Compound; Symmetry; System; Method; Redness a*; Yellowness b*; Chroma C*; Share of sunlight that a flat surface absorbs [%]; Transmittance of daylight through a film 10 nm thick [%]; Width of the hyperbolic range of photon energy [eV]
LiSrO; P4/nmm; wavelength: 633, thickness: 10; DFT (PBEsol); -7; 1; 7; 60; 63; 0.54